Compound	Symmetry	Functional	Result
AlIr<sub>2</sub>Mg	No. 225	r2SCAN	mean Bader basin volume (Mg) 4.5 Å³; mean Bader basin volume (Ir) 23.2 Å³; mean Bader basin volume (Al) 4.6 Å³
C38H32O4Si4	P-1	r²SCAN+rVV10	mean Bader basin volume (H) 7.0 Å³; mean Bader basin volume (Si) 3.6 Å³; mean Bader basin volume (C) 11.9 Å³; mean Bader basin volume (O) 18.0 Å³
La3ThN4	Cmmm	r2SCAN	mean Bader basin volume (La) 20.2 Å³; mean Bader basin volume (Th) 19.9 Å³; mean Bader basin volume (N) 16.3 Å³
Co<sub>3</sub>Mg<sub>2</sub>Zn	No. 166	r2SCAN	mean Bader basin volume (Mg) 5.9 Å³; mean Bader basin volume (Co) 18.1 Å³; mean Bader basin volume (Zn) 16.9 Å³
InCrTe3	P21/m	r²SCAN+rVV10	mean Bader basin volume (In) 21.5 Å³; mean Bader basin volume (Cr) 12.6 Å³; mean Bader basin volume (Te) 37.2 Å³
CaAg2Zn2	I4/mmm	r2SCAN	mean Bader basin volume (Ca) 15.0 Å³; mean Bader basin volume (Ag) 22.9 Å³; mean Bader basin volume (Zn) 19.6 Å³
BaMgZnIn2	I-4m2	r2SCAN	mean Bader basin volume (Ba) 29.5 Å³; mean Bader basin volume (Mg) 9.4 Å³; mean Bader basin volume (Zn) 24.4 Å³; mean Bader basin volume (In) 37.8 Å³
AuGa<sub>2</sub>Ti	No. 123	r2SCAN	mean Bader basin volume (Ti) 10.7 Å³; mean Bader basin volume (Au) 21.8 Å³; mean Bader basin volume (Ga) 15.5 Å³
Ni<sub>2</sub>Sn<sub>3</sub>	No. 194	r2SCAN	mean Bader basin volume (Ni) 14.7 Å³; mean Bader basin volume (Sn) 21.3 Å³
GaIn<sub>2</sub>MgSn<sub>2</sub>	No. 72	r2SCAN	mean Bader basin volume (Mg) 7.4 Å³; mean Bader basin volume (In) 28.4 Å³; mean Bader basin volume (Ga) 20.6 Å³; mean Bader basin volume (Sn) 33.6 Å³
CoMnZn	No. 156	r2SCAN	mean Bader basin volume (Mn) 12.0 Å³; mean Bader basin volume (Co) 13.3 Å³; mean Bader basin volume (Zn) 12.8 Å³
CuFRaS	No. 129	r2SCAN	mean Bader basin volume (Ra) 27.2 Å³; mean Bader basin volume (Cu) 13.3 Å³; mean Bader basin volume (S) 25.4 Å³; mean Bader basin volume (F) 15.0 Å³
InRuSn	No. 129	r2SCAN	mean Bader basin volume (Ru) 18.8 Å³; mean Bader basin volume (In) 20.2 Å³; mean Bader basin volume (Sn) 22.3 Å³
LaSrZn<sub>4</sub>	No. 47	r2SCAN	mean Bader basin volume (Sr) 19.9 Å³; mean Bader basin volume (La) 25.0 Å³; mean Bader basin volume (Zn) 24.7 Å³
Cu<sub>2</sub>PaRa<sub>2</sub>Se<sub>5</sub>	No. 12	r²SCAN+rVV10	mean Bader basin volume (Ra) 30.2 Å³; mean Bader basin volume (Cu) 14.6 Å³; mean Bader basin volume (Pa) 21.1 Å³; mean Bader basin volume (Se) 31.6 Å³
CeO<sub>2</sub>TeY	No. 107	r2SCAN	mean Bader basin volume (Ce) 19.1 Å³; mean Bader basin volume (Y) 14.3 Å³; mean Bader basin volume (O) 13.3 Å³; mean Bader basin volume (Te) 41.7 Å³
zirconium tetraiodide	No. 15	r²SCAN+rVV10	mean Bader basin volume (Zr) 14.5 Å³; mean Bader basin volume (I) 47.2 Å³
C<sub>10</sub>H<sub>12</sub>N<sub>4</sub>O<sub>2</sub>SZn	No. 2	r²SCAN+rVV10	mean Bader basin volume (Zn) 10.6 Å³; mean Bader basin volume (C) 9.2 Å³; mean Bader basin volume (O) 15.5 Å³; mean Bader basin volume (N) 13.3 Å³; mean Bader basin volume (H) 5.7 Å³; mean Bader basin volume (S) 30.3 Å³
CsF<sub>4</sub>Pu	No. 62	r²SCAN+U	mean Bader basin volume (Cs) 31.8 Å³; mean Bader basin volume (Pu) 17.6 Å³; mean Bader basin volume (F) 14.1 Å³
Li<sub>8</sub>O<sub>6</sub>Th	No. 148	r2SCAN	mean Bader basin volume (Li) 3.1 Å³; mean Bader basin volume (Th) 18.0 Å³; mean Bader basin volume (O) 18.3 Å³
V2OF7	Pc	r²SCAN+U+rVV10	mean Bader basin volume (V) 6.4 Å³; mean Bader basin volume (O) 12.9 Å³; mean Bader basin volume (F) 12.7 Å³
CoF<sub>5</sub>Zn	No. 2	r²SCAN+U	mean Bader basin volume (Zn) 8.8 Å³; mean Bader basin volume (Co) 7.3 Å³; mean Bader basin volume (F) 13.8 Å³
HfAl8	I4/mmm	r2SCAN	mean Bader basin volume (Hf) 17.4 Å³; mean Bader basin volume (Al) 16.5 Å³
CoLa<sub>8</sub>PdPt<sub>2</sub>	No. 10	r2SCAN	mean Bader basin volume (La) 29.8 Å³; mean Bader basin volume (Co) 29.6 Å³; mean Bader basin volume (Pd) 38.9 Å³; mean Bader basin volume (Pt) 39.7 Å³